Computed values

Ti4In2C [Pnnm]
functional: DFT-r2SCAN
cell volume V (14 atoms): 238.4 Å³
volume per atom: 17.03 Å³

GaSi5 [P-6m2]
functional: DFT-r2SCAN
cell volume V (Z = 1): 122.3 Å³

VCrH2 [#10]
functional: DFT-r2SCAN
cell volume V (4 atoms): 34.00 Å³
volume per atom: 8.500 Å³

NbVMo2B4 [#38]
functional: MACE-MPA-0 (machine-learned potential)
cell volume V (16 atoms): 165.7 Å³

TaV3Co4Si4 [#6]
functional: DFT-PBEsol
cell volume V (12 atoms): 144.2 Å³
volume per atom: 12.01 Å³

GeO2 [#40]
functional: r²SCAN+rVV10
cell volume V (Z = 8): 380.2 Å³

Pr2O3 [#115]
functional: DFT-r2SCAN
cell volume V (5 atoms): 91.90 Å³

TaOs2Be [Fm-3m]
functional: DFT-PBE
cell volume V: 226.1 Å³
number of formula units Z: 4